First-principles data

Task: estimate the PET-OMat-S (machine-learned potential) result for cubic AlPd₃ in Pm3̄m.
Answer: volume of the conventional unit cell (4 atoms) 59.47 Å³ and volume per atom 14.87 Å³

Task: estimate the r²SCAN+rVV10 result for CsCl in Amm2.
Answer: unit cell volume (24 atoms) 890.6 Å³ and volume per atom 37.11 Å³

Q: What does r2SCAN give for trigonal NaAgPtH₆ in P312?
A: The unit-cell volume (Z = 1) is 102.4 Å³.

Q: What does MACE-MPA-0 (machine-learned potential) give for MgGa2Se2Te2 in P1?
A: The unit cell volume (Z = 1) is 208.6 Å³.